Within r²SCAN, Cu in dilute solid solution in B2 WTa (remark: it replaces W; with a chemical potential of -0.18 eV for the replaced atom) is found to have a solution energy E_sol (elemental solute reference) of 0.65 eV.

Within r²SCAN, Al in dilute solid solution in B33 titanium nickelide [No. 63] (remark: it replaces Ti; with a chemical potential of -0.27 eV for the replaced atom) is found to have a solution energy E_sol (elemental solute reference) of -0.51 eV.

Within r²SCAN, Sn in dilute solid solution in tetragonal In₈PtCe₂ [No. 123] (remark: it replaces In; with a chemical potential of -0.26 eV for the replaced atom) is found to have a solution energy E_sol (elemental solute reference) of -0.32 eV.

Within r²SCAN, Mo in dilute solid solution in NaCl-type manganese mononitride (remark: it replaces Mn; with a chemical potential of -0.57 eV for the replaced atom) is found to have a solution energy E_sol (elemental solute reference) of 0.48 eV.